First-principles data

| crystal | symmetry | system | theory | remark | result | measured |
|---|---|---|---|---|---|---|
| calcium stannate (CaSnO3) | #148 | +0.75% [1-100]/[11-20] shear strain | r2SCAN | - | average nearest-neighbor distance ⟨d_NN⟩ 2.106 Å; shortest O–X distance (X in the first shell) 2.058 Å; maximum first-shell O–neighbour separation r_max 2.465 Å | - |
| Po2Te | #5 | - | r2SCAN | - | compression modulus 25 GPa | - |
| Na2PtC6N6 | #162 | (0001) plane strained biaxially by +1.5% | r2SCAN | - | strain energy E_s 0.284 meV per atom; average in-plane stress (σ_xx + σ_yy)/2 (tensile > 0) 0.334 GPa | - |
| Ca2AlO3Cl | #129 | - | HSE06 | - | computed direct gap E_g^dir 6.58 eV | - |
| ordered Ba0.5Sr0.5O | #123 | holes | HSE06+SOC | - | peak thermoelectric power factor per relaxation time at 300 K 12 ×10¹⁰ W/(m K² s); peak thermoelectric power factor per relaxation time at 600 K 43 ×10¹⁰ W/(m K² s); peak thermoelectric power factor per relaxation time at 900 K 84 ×10¹⁰ W/(m K² s) | - |
| Rb5GeP3 | Pnma | - | r2SCAN+rVV10 | - | formation energy relative to the convex hull 0.0 meV per atom; cohesive energy of the solid 2.58 eV/atom; mass density 3.39 g/cm³ | - |
| D88 Zr5Si3 | - | - | rev-vdW-DF2 | - | heat of formation -0.8 eV/atom | formation enthalpy -614.2 kJ/mol (hexagonal) |
| Fe6AlCd | #200 | (1,1) superlattice | PBEsol+DMFT | - | largest long-lived d-shell local moment in the paramagnetic state 1.704 μB; largest equal-time local magnetic moment of any d shell 2.298 μB; quasiparticle mass enhancement factor m*/m_b 4.076 | - |
| Ba3SrLa2Te6 | #12 | - | r2SCAN+rVV10 | - | DOS at the Fermi level (SOC included) 0.40 per eV per atom | - |
| SrBi2O6 | P-31m | - | r2SCAN | - | mass density 6.91 g/cm³; formation energy ΔE_cp relative to the most competing phases 22 meV per atom; cohesive energy of the solid 4.06 eV/atom | - |
| FrTiSe2 | #15 | - | r2SCAN+rVV10 | - | average Bader volume of Fr 44.7 Å3; average Bader volume of Ti 12.2 Å3; average Bader volume of Se 42.6 Å3 | - |
| Ba3Sr6In2As6Te3 | #39 | neutral Te vacancy | r2SCAN+rVV10 | - | total magnetic moment change ΔM upon vacancy formation 0.94 μB | - |
| kyawthuite (BiSbO4) | C2/c | - | r2SCAN | - | absolute value of eQV_zz/h at the antimony nucleus 103 MHz; highest Sb NQR frequency 28.9 MHz | - |
| InBi on AlSb(001) | - | - | r2SCAN with HSE06 band edges | this method failed its lab check | Schottky barrier height for electrons 1.38 eV; Schottky barrier height for holes 0.20 eV | - |
| ZrTi2Al | #123 | - | r2SCAN | - | heat of formation -0.3 eV/atom | - |
| Zr2TiN2 | #12 | - | r2SCAN+DMFT at 600 K | - | proportion of states on the magnetic ions at the poorer edge of the DMFT band gap, defined as 0 if the gap is absent or set by a broad band 0.00 % | - |